Calculated properties

Compound, Space group, Method, Remark, Result
Fe5Al8 intermetallic, I-43m, r2SCAN, -, density 4.81 g/cm3; energy above the convex hull of competing phases 44 meV/atom; energy of cohesion 4.21 eV per atom; Fermi-level density of states 0.39 per eV per atom
Zn3Te2Se, Imm2, r²SCAN+rVV10, -, density 5.62 g/cm3; energy above the convex hull of competing phases 14 meV/atom; energy of cohesion 2.74 eV per atom
HfTa2O7 (hafnium tantalum oxide), P63/m, r²SCAN+rVV10, -, density 8.67 g/cm3; energy above the convex hull of competing phases 153 meV/atom; energy of cohesion 7.53 eV per atom
CePaC2 (cerium protactinium carbide), R-3m, HSE06, -, density 9.27 g/cm3
amorphous Zr59Ta34Ti7 oxide, -, r²SCAN+rVV10, a learned potential made the glass, density 6.349 g/cm3; E-modulus 119 GPa; avg. CN of cations 6.24; bond length (mean) 2.072 Å; E_form -3.40 eV per atom
Cd4OF6, P42/nmc, r2SCAN, -, density 6.31 g/cm3; energy above the convex hull of competing phases -4 meV/atom; energy of cohesion 3.40 eV per atom
Rh2PdAlSi2 (rhodium palladium aluminum silicide), Pnma, r2SCAN, -, density 7.61 g/cm3; energy of cohesion 5.42 eV per atom; Fermi-level density of states 0.353 per eV per atom
Cu21Mn3Si3O12(PO4)5, P1, r2SCAN, -, density 5.09 g/cm3; energy above the convex hull of competing phases 137 meV/atom; energy of cohesion 4.75 eV per atom
CTeO5, P21/c, r2SCAN, -, density 3.28 g/cm3; energy above the convex hull of competing phases 43 meV/atom; energy of cohesion 4.52 eV per atom
Ti4O5 (titanium oxide), P4/n, r2SCAN, -, density 5.00 g/cm3; energy above the convex hull of competing phases 54 meV/atom; energy of cohesion 6.61 eV per atom; Fermi-level density of states 0.37 per eV per atom
"Te-Ge-Sb glass (19 at.% Ge and 19 at.% Sb, balance Te)", -, r²SCAN+rVV10, a learned potential made the glass, density 5.656 g/cm3; E-modulus 21.742 GPa; average CN 2.767; bond length (mean) 2.794 Å; E_form 0.029 eV per atom
Cs2NaPt3IrTe6, R-3m, r²SCAN+rVV10, -, density 7.71 g/cm3; energy above the convex hull of competing phases 9 meV/atom; energy of cohesion 4.06 eV per atom